formula & symmetry & method & unit cell volume [Å³] & number of formula units Z \\
\hline
orthorhombic Ag1 Mo1 Ru5 W1 & Amm2 & DFT-r2SCAN & 229.1 & 2 \\